DFT results

Within r2SCAN meta-GGA, GaV₃C in Cmcm is found to have a total spin moment per formula unit of 0.00 μB.
Within r²SCAN+U, ZrNi₂O₅ in R3̄m is found to have a magnetic moment per formula unit of 0.00 μB.
Within r²SCAN+U, MoVTlCl₆ in P3m1 is found to have a net moment of 6.00 μB/formula unit.
Within r2SCAN meta-GGA, Ni2CuSi2 in C2/m is found to have a magnetic moment of 0.00 μB/formula unit.
Within PBE+U, Mn₃CuLi₂O₈ in R3̄m (remark: another spin order may be lower) is found to have a magnetic moment of 10.15 μB per formula unit.
Within r²SCAN+rVV10, Bi₂TeS₅ in Pmmn is found to have a total magnetic moment of 0.00 μB per formula unit.
CrFe3Rh12 in P4/mmm was studied in r2SCAN meta-GGA, where its total magnetic moment per formula unit equals 10.82 μB.
Within r²SCAN+rVV10, Zn₅TeSe₄ in I4̄ is found to have a total spin moment of 0.00 μB/formula unit.
Ir4Pt4CuNi5 in P-1 was studied in r2SCAN meta-GGA (remark: another spin order may be lower), where its net moment equals 6.78 μB/formula unit.
Within r²SCAN+rVV10, GeRuS in Pmn2₁ is found to have a magnetic moment per formula unit of 0.00 μB.
CdPt₄U in F4̄3m was studied in MS1 (remark: not the ground state), where its total magnetic moment equals 1.62 μB per formula unit.
BiVSe4 in P2/m was studied in DFT-LDA (remark: doubtful: the cell's symmetry or starting geometry may have kept it from a lower structure), where its magnetic moment equals 0.00 μB per formula unit.